DFT results

1. cubic Li$_2$Te(110) on cubic YPtSb(110): r2SCAN+rVV10 interfacial work of separation 1.19 J/m^2, closest atomic contact across the interface 2.63 Å, interface dipole barrier -0.419 eV
2. P63/mmc Sm(0001) on Cmce Ba2PdF6(100): r2SCAN+rVV10 (remark: this method failed a lab check: work of separation) interfacial work of separation 4.30 J/m^2
3. tetragonal ZnP$_2$(001) on trigonal TiS$_2$(0001): r2SCAN+rVV10 interfacial work of separation 0.42 J/m^2, closest atomic contact across the interface 2.37 Å, interface dipole barrier -1.23 eV
4. orthorhombic ZrSi$_2$(010) on cubic Pb(100): r2SCAN+rVV10 interfacial work of separation 1.96 J/m^2, closest atomic contact across the interface 2.87 Å
5. cubic TiTc(100) on tetragonal TiAl(001): r2SCAN+rVV10 interfacial work of separation 5.44 J/m^2, closest atomic contact across the interface 2.42 Å, contact potential difference V$_{CPD}$ -0.611 eV
6. Fm-3m Al(100) on Fm-3m Co2FeGa(100), fit 2: r2SCAN+rVV10 interfacial work of separation 5.39 J/m^2, closest atomic contact across the interface 2.43 Å, contact potential difference V$_{CPD}$ 0.0380 eV
7. Pd(111) on BaSO4(100) (baryte structure): r2SCAN+rVV10 (remark: this method failed a lab check: a work of adhesion's change between two substrates) interfacial work of separation 0.55 J/m^2, metal–substrate work of adhesion W$_a$ (not exceeding 2σ_metal) 0.55 J/m^2, contact angle (CA) 135 degrees
8. hexagonal Li$_3$As(0001) on hexagonal BN(0001): r2SCAN+rVV10 interfacial work of separation 0.350 J/m^2, closest atomic contact across the interface 2.46 Å, interface dipole barrier 0.499 eV
9. trigonal SnS$_2$(0001) on orthorhombic BaGeO$_3$(001): r2SCAN+rVV10 interfacial work of separation 0.28 J/m^2, closest atomic contact across the interface 3.01 Å, interface dipole barrier 0.34 eV
10. monoclinic NiWO$_4$(120) on triclinic HfZrO$_4$(001) [baddeleyite (001)]: r2SCAN+rVV10 interfacial work of separation 1.34 J/m^2, closest atomic contact across the interface 1.96 Å, interface dipole barrier 0.46 eV
11. rhombohedral Sb$_2$Te$_2$Se(0001) on cubic GaAs(111)A, lattice match 2: r2SCAN+rVV10 interfacial work of separation 0.432 J/m^2, closest atomic contact across the interface 3.07 Å, interface dipole barrier -0.395 eV
12. CeO$_2$(111) with a NiAl(110) overlayer: r2SCAN+rVV10 (remark: this method failed its lab check) interfacial work of separation 1.37 J/m^2, metal–substrate work of adhesion W$_a$ (not exceeding 2σ_metal) 1.37 J/m^2, contact angle (CA) 108 degrees
13. cubic CoSi(100) on tetragonal Sr$_3$Ti$_2$O$_7$(001): r2SCAN+rVV10 (remark: this method failed a lab check: work of separation) interfacial work of separation 1.06 J/m^2
14. orthorhombic Bi$_2$O$_2$S(021) on trigonal CaMg$_2$Sb$_2$(0001): r2SCAN+rVV10 interfacial work of separation 0.96 J/m^2, closest atomic contact across the interface 1.92 Å
15. hexagonal Hf$_2$S(0001) on rhombohedral CaPdF$_6$(01$\bar{1}$2): r2SCAN+rVV10 (remark: this method failed a lab check: work of separation) interfacial work of separation 8.09 J/m^2
16. Hf-terminated SrHfO$_3$(101) with a W(110) overlayer: r2SCAN+rVV10 (remark: this method failed a lab check: a work of adhesion's change between two substrates) interfacial work of separation 1.93 J/m^2, metal–substrate work of adhesion W$_a$ (not exceeding 2σ_metal) 1.93 J/m^2, contact angle (CA) 120 degrees
17. cubic Xe(100) on cubic ScN(100): r2SCAN+rVV10 interfacial work of separation 0.20 J/m^2, closest atomic contact across the interface 3.43 Å, interface dipole barrier -0.51 eV
18. cubic PbSe(110) on orthorhombic Ta$_3$N$_5$(001): r2SCAN+rVV10 interfacial work of separation 1.01 J/m^2, closest atomic contact across the interface 2.39 Å, interface dipole barrier 0.102 eV
19. rhombohedral La$_2$GeI$_2$(0001) on monoclinic Ga$_4$GeO$_8$(20$\bar{1}$): r2SCAN+rVV10 interfacial work of separation 0.19 J/m^2, closest atomic contact across the interface 3.21 Å, interface dipole barrier -0.85 eV
20. cubic Pd(111) on cubic ScPd$_3$(111): r2SCAN+rVV10 interfacial work of separation 3.95 J/m^2, closest atomic contact across the interface 2.73 Å, contact potential difference V$_{CPD}$ 0.769 eV
21. trigonal ZrTe$_2$(0001) on hexagonal Ni$_3$N(0001): r2SCAN+rVV10 interfacial work of separation 1.54 J/m^2, closest atomic contact across the interface 2.41 Å, contact potential difference V$_{CPD}$ -0.29 eV
22. Ir(111) on B-ended AlB2(0001) (aluminium diboride structure): r2SCAN+rVV10 (remark: this method failed its lab check) interfacial work of separation 3.96 J/m^2, metal–substrate work of adhesion W$_a$ (not exceeding 2σ_metal) 3.96 J/m^2, contact angle (CA) 69 degrees
23. tetragonal KAgO(110) on orthorhombic AlInN$_2$(110) [wurtzite (10-10)]: r2SCAN+rVV10 interfacial work of separation 0.99 J/m^2, closest atomic contact across the interface 2.30 Å, interface dipole barrier -3.23 eV
24. orthorhombic Si$_2$CN$_4$(100) on orthorhombic ScAlN$_2$(010) [wurtzite (10-10)], lattice match 2: r2SCAN+rVV10 interfacial work of separation 2.25 J/m^2, closest atomic contact across the interface 1.76 Å, interface dipole barrier 2.64 eV
25. InSe(0001) [P$\bar{6}$m2] on cubic GeTe(111): r2SCAN+rVV10 interfacial work of separation 0.36 J/m^2, closest atomic contact across the interface 3.28 Å, interface dipole barrier 0.18 eV
26. tetragonal Ga$_2$AsP(100) [zincblende (110)] on cubic K$_2$SiF$_6$(110): r2SCAN+rVV10 interfacial work of separation 0.32 J/m^2, closest atomic contact across the interface 2.17 Å, interface dipole barrier 1.03 eV
27. cubic NaCl(100) on orthorhombic BaNb$_2$O$_6$(021): r2SCAN+rVV10 interfacial work of separation 0.366 J/m^2, closest atomic contact across the interface 2.31 Å, interface dipole barrier 0.412 eV
28. Pm-3m FeCo(110) on Fm-3m Ag(110): r2SCAN+rVV10 interfacial work of separation 2.83 J/m^2, closest atomic contact across the interface 2.62 Å, contact potential difference V$_{CPD}$ 0.746 eV
29. RuB$_2$(210) with a NiAl(110) overlayer: r2SCAN+rVV10 interfacial work of separation 3.11 J/m^2, metal–substrate work of adhesion W$_a$ (not exceeding 2σ_metal) 3.11 J/m^2, contact angle (CA) 56 degrees, interlayer distance at the interface 1.30 Å
30. cubic Al(111) on orthorhombic ZnGeN$_2$(100): r2SCAN+rVV10 (remark: this method failed a lab check: work of separation) interfacial work of separation 1.98 J/m^2
31. cubic Co(111) on hexagonal WSe$_2$(0001): r2SCAN+rVV10 (remark: this method failed a lab check: work of separation) interfacial work of separation 0.97 J/m^2
32. 6H SiC(10$\bar{1}$0) on orthorhombic PbZrO$_3$(011): r2SCAN+rVV10 interfacial work of separation 2.55 J/m^2, closest atomic contact across the interface 1.62 Å, interface dipole barrier 1.02 eV